Computed values

[r2SCAN] NaLaP4O12 (P21/c): energy difference between the first and second conduction bands = 0.00 eV, valence-band hole effective mass = 10 m₀, mdh* = 12 m₀, valence-band effective DOS at room temperature = 1e+21 cm^-3, energy separation between the two highest valence bands = 0.00 eV
[r²SCAN+U] LaYCo2O6 (Pmc21, orthorhombic): energy difference between the first and second conduction bands = 0.00 eV, valence-band hole effective mass = 7.2 m₀